Simulation summary

Task: estimate the r2SCAN meta-GGA result for Zr2Ni6Rh in C2/m.
Answer: states at the Fermi level 0.91 per eV per atom

Q: What does HSE06 hybrid DFT give for the InMgAg2F7 weberite (0 1 3) surface (outermost layer 2 F, subsurface F, from the bulk band edges)?
A: The surface electron affinity is 4.3 eV.

Q: What does r2SCAN meta-GGA give for monoclinic ordered Zr0.5Ti0.5Ge0.5Si1.5 in C2?
A: The formation energy is -0.5 eV/atom.

Q: What does vdW-DF-cx give for La6Cd3In in Pmm2 (remark: doubtful)?
A: The density of states within about 0.2 eV of the Fermi level is 1.242 states/eV per atom.

Task: estimate the r2SCAN meta-GGA result for monoclinic BiGdO4 in P21/c.
Answer: mean spins with what they induce (Gd) 7 μB

Q: What does r2SCAN meta-GGA give for monoclinic AgSrO2 in C2/m?
A: The lattice thermal conductivity in its best direction at 300 K by the Boltzmann equation in r2SCAN is 6.55 W/(m K).

Q: What does r2SCAN+rVV10 give for rhombohedral Hf2SbTe2 in R-3m?
A: The reflectance (450 nm) is 39 %, the reflectance (550 nm) is 36 %, the reflectance (633 nm) is 31 % and the reflectance (650 nm) is 30 %.

Task: estimate the r2SCAN meta-GGA result for EuMg2 in P63/mmc.
Answer: magnetic moment 0.0 μB/atom

Q: What does r2SCAN meta-GGA give for cubic Ir2Th in Fd-3m?
A: The interband ε2 (0.5 eV) is 30, the interband ε2 (0.75 eV) is 49, the interband ε2 (1 eV) is 43, the interband ε2 (1.25 eV) is 26, the interband ε2 (1.5 eV) is 50 and the interband ε2 (2 eV) is 37.

Task: estimate the r2SCAN meta-GGA result for tetragonal Cr2BaP2 in I4/mmm.
Answer: bulk modulus 61 GPa

Task: estimate the r2SCAN+SOC result for n-type conduction in monoclinic niobium(IV) chloride in C2/m (remark: The undoped crystal's own electrons and holes change the coefficient by 10 μV/K or more up to 10¹⁸ per cm³ at 900 K, and the second set's often at heavier doping and lower temperature too. Those values hang on the gap, and on giving electrons and holes the same relaxation time. r2SCAN usually makes a gap too narrow. HSE06 gives these bands a gap of 2.02 eV).
Answer: Seebeck coefficient at 900 K (doping 1e+18 per cm³) -698 μV/K, Seebeck coefficient at 900 K (doping 1e+19 per cm³) -549 μV/K, Seebeck coefficient at 900 K (doping 1e+20 per cm³) -351 μV/K and Seebeck coefficient at 900 K (doping 1e+21 per cm³) -154 μV/K

Task: estimate the r2SCAN meta-GGA result for rhombohedral caesium hexafluorobismuthate in R-3.
Answer: hole mass (in the ab plane) 16 m_e and hole mass (along c) 40 m_e

Task: estimate the HSE06 with r2SCAN's spin-orbit shift result for 1L-MoxW1−xSe2 (x = 0.75)/1L-GaS.
Answer: calculated lower sheet's gap 3.30 eV and calculated upper sheet's gap 1.78 eV

Task: estimate the PET-OMat-S (machine-learned potential) result for trigonal GaBiSO6 in P312.
Answer: lowest optical phonon at the zone centre (negative if imaginary) 84.59 cm⁻¹

Q: What does r2SCAN meta-GGA give for the trigonal Ta4Sr5O15 (0001) surface in P-3m1?
A: The surface ionization energy is 5.3 eV.

Task: estimate the r2SCAN meta-GGA result for hexagonal AlCm3TiS7 in P63.
Answer: other spins edge below the valence band top 1.63 eV and other spins edge above the conduction band bottom 0.16 eV